First-principles data

[r2SCAN meta-GGA] LaRhO3 (space group Pnma): static dielectric constant ε0 = 21.1
[r2SCAN meta-GGA] tetragonal Sc2Au3 (space group #139): calculated band-gap energy = 0.00 eV